First-principles data

We ran PET-OMat-S (machine-learned potential) on Ga3Co2Nb3 (P-62m) and found that its unit cell volume (Z = 1) is 123.5 Å³. We ran SCAN+rVV10 on ZrRu3Si2 (P-3m1) and found that its unit cell volume (Z = 1) is 82.38 Å³ and its volume per atom is 13.73 Å³. We ran r2SCAN meta-GGA on Bi2Sc5Sb2 (Cmce) and found that its unit cell volume (Z = 4) is 894.2 Å³. When Zr2RuO6 (Pca21) is calculated with r2SCAN meta-GGA, the unit cell volume (Z = 8) is 805.7 Å³.